{"formula": "CaB₄O₆F₂", "sg": "P1̄, no. 2", "case": "at 300 K", "xc": "DFT (r2SCAN)", "median phonon group velocity (heat-carrying modes) [km/s]": 2.6}
{"formula": "Sr2Ca2BiSbO", "sg": "I4mm", "case": "at 300 K", "xc": "r2SCAN+rVV10", "median velocity of phonons carrying heat along the worst-conducting direction [km/s]": 2.1, "τ_median of heat carriers along the axis of smallest κ [ps]": 42}